Calculated properties

According to r²SCAN+rVV10, RbTaTe₃ [P6₃/mmc, No. 194] has a colour CIELAB (L*) of 61, a colour CIELAB (a*) of 13, a colour CIELAB (b*) of 12 and a colour CIELAB (C*) of 18.
At the r²SCAN+rVV10 level, Sr₃Mg₂Sb₄ [C2/m, No. 12] shows a colour CIELAB (L*) of 66, a colour CIELAB (a*) of -1, a colour CIELAB (b*) of -5 and a colour CIELAB (C*) of 5.
According to r²SCAN, CaPd₆Sn₄ [P-6m2, No. 187] has a colour CIELAB (L*) of 79, a colour CIELAB (a*) of -2, a colour CIELAB (b*) of 3 and a colour CIELAB (C*) of 4.
At the r²SCAN+rVV10 level, La₅PTe₅ [C2/m, No. 12] shows a colour CIELAB (L*) of 58, a colour CIELAB (a*) of 0.00, a colour CIELAB (b*) of -4 and a colour CIELAB (C*) of 4.